Calculated properties

La2Cu3InGa4 in #115; r²SCAN; unscreened plasma energy of free electrons 4.64 eV; least unscreened plasma energy over polarisations 3.65 eV; lowest plasmon 13.24 eV; plasmonic quality −ε1/ε2 at 633 nm 0.13; sunlight absorbed by an opaque piece 41 %; daylight through a 10 nm film 26 %
Ni4Zn3In in #166; r²SCAN; unscreened plasma energy of free electrons 5.97 eV; least unscreened plasma energy over polarisations 5.88 eV; lowest plasmon 13.48 eV; plasmonic quality −ε1/ε2 at 633 nm 0.53; sunlight absorbed by an opaque piece 38 %; daylight through a 10 nm film 42 %